Computed values

CaV₂O₄ (space group C222₁) by r2SCAN+U => principal EFG component V_zz at the Ca site 2.34 ×10²¹ V/m², Ca-site field-gradient asymmetry parameter 0.09, Ca quadrupolar coupling constant C_Q (absolute value) 2.31 MHz, maximum calcium nuclear quadrupole resonance (NQR) frequency 0.495 MHz, principal EFG component V_zz at the V site 5.81 ×10²¹ V/m², V-site field-gradient asymmetry parameter 0.74
MgPd₂PtO₆ (space group Cmmm), N atom occupying an O lattice site (N_O), site 8p at 0.21 0.37 0, in equilibrium with the phases into which the crystal would decompose by r2SCAN with HSE06 band edges => E_form at the VBM (q = +1) 3.52 eV, E_form at the VBM (q = 0) 3.14 eV, E_form at the VBM (q = -1) 3.37 eV
C₂Cl₄N₃P (space group Cmcm), at 6 GPa by HSE06+D3(BJ) => calculated VBM–CBM gap 4.4 eV
Cu₂Ag₇ (space group I4/mmm) by r2SCAN => average Bader charge of Cu 0.12 e, average Bader charge of Ag -0.03 e